HSE06 run on Rb2Tl3NpO6 (C2/m) finished: theoretical direct gap Eg^dir = 2.27 eV, theoretical band gap in the presence of spin-orbit coupling = 2.04 eV, theoretical minimum direct band gap with spin-orbit coupling = 2.04 eV
HSE06 run on C26H40O2 (P-1) finished: theoretical direct gap Eg^dir = 3.81 eV, theoretical band gap in the presence of spin-orbit coupling = 3.81 eV
HSE06 run on sodium arsenide NaAs (P2_1/c) finished: theoretical direct gap Eg^dir = 1.23 eV, theoretical band gap in the presence of spin-orbit coupling = 1.19 eV
HSE06 run on YIn(BO3)2 (R-3) finished: theoretical direct gap Eg^dir = 6.29 eV
HSE06 run on strontium magnesium chromium nitride Sr2MgCrN4 (Pmmn) finished: theoretical direct gap Eg^dir = 2.01 eV, theoretical band gap in the presence of spin-orbit coupling = 1.97 eV
HSE06 run on cesium thallium calcium chloride Cs3TlCa2Cl9 (P-3m1) finished: theoretical direct gap Eg^dir = 1.05 eV, theoretical band gap in the presence of spin-orbit coupling = 0.91 eV
HSE06 run on Cs2P2Se6 (Immm) finished: theoretical direct gap Eg^dir = 1.83 eV, theoretical band gap in the presence of spin-orbit coupling = 1.81 eV
HSE06 run on rubidium silver scandium fluoride Rb2AgSc3F12 (R-3m) finished: theoretical direct gap Eg^dir = 5.61 eV, theoretical band gap in the presence of spin-orbit coupling = 5.38 eV, theoretical minimum direct band gap with spin-orbit coupling = 5.46 eV
r2SCAN+U+rVV10 run on potassium bismuth nickel bromide KBiNiBr6 (P312) finished: theoretical direct gap Eg^dir = 2.70 eV, theoretical band gap in the presence of spin-orbit coupling = 2.50 eV
r2SCAN+rVV10 run on copper uranium bromide Cu2UBr6 (C2/c) finished: theoretical direct gap Eg^dir = 1.02 eV, theoretical band gap in the presence of spin-orbit coupling = 0.90 eV
HSEsol run on LiBeGa4SbAs4 (I-4) finished: theoretical direct gap Eg^dir = 1.73 eV, theoretical band gap in the presence of spin-orbit coupling = 1.43 eV, ρ = 5.20 g/cm^3, E_hull (compound itself excluded from the hull) = 56 meV atom⁻¹
HSE06 run on α-bismuth(III) oxide (P2_1/c) finished: theoretical direct gap Eg^dir = 3.69 eV, ρ = 9.08 g/cm^3, E_hull (compound itself excluded from the hull) = 7 meV atom⁻¹ [experimental value: density = 9 g/cm³ (bismite); Bi2O3 (β, tetragonal, P-421c): band gap = 2.58 eV]
HSE06 run on cubic boron arsenide finished: theoretical direct gap Eg^dir = 4.12 eV, theoretical band gap in the presence of spin-orbit coupling = 1.75 eV, ρ = 5.24 g/cm^3, E_hull (compound itself excluded from the hull) = 14 meV atom⁻¹ [experimental value: smallest direct gap = 4.12 eV (298 K, ellipsometry), band gap = 1.82 eV (zincblende), density = 5.22 g/cm³]
r2SCAN+rVV10 run on cesium magnesium zinc sulfide Cs2MgZn2S4 (C2/m) finished: theoretical direct gap Eg^dir = 3.42 eV
r2SCAN run on Cs3Ge9(NH3)2 (P2_1/c) finished: theoretical direct gap Eg^dir = 1.64 eV
HSE06 run on C14H30CoN2O16 (P-1) finished: theoretical direct gap Eg^dir = 4.00 eV
HSE06 run on Al3V8(BO3)11 (R32) finished: theoretical direct gap Eg^dir = 3.07 eV
r2SCAN run on K2NaCo(CN)6 (P2_1/c) finished: theoretical direct gap Eg^dir = 4.84 eV
HSE06 run on Mg4FeO5 (P-1) finished: theoretical direct gap Eg^dir = 2.86 eV
r2SCAN+U run on Sr3Ca5Mn5Ti3O24 (P1) finished: theoretical direct gap Eg^dir = 1.27 eV
HSE06 run on PbBiSbO6 (P-31c) finished: theoretical direct gap Eg^dir = 2.87 eV, theoretical band gap in the presence of spin-orbit coupling = 2.24 eV, theoretical minimum direct band gap with spin-orbit coupling = 2.70 eV
HSE06 run on sodium cadmium zirconium oxide Na2CdZrO4 (P2/c) finished: theoretical direct gap Eg^dir = 4.33 eV, ρ = 5.11 g/cm^3, E_hull (compound itself excluded from the hull) = 22 meV atom⁻¹
HSE06 run on SrCdAsI (R-3m) finished: theoretical direct gap Eg^dir = 1.43 eV, theoretical band gap in the presence of spin-orbit coupling = 1.30 eV, theoretical minimum direct band gap with spin-orbit coupling = 1.31 eV
HSE06 run on sodium cadmium phosphide Na4CdP2 (I2_12_12_1) finished: theoretical direct gap Eg^dir = 1.11 eV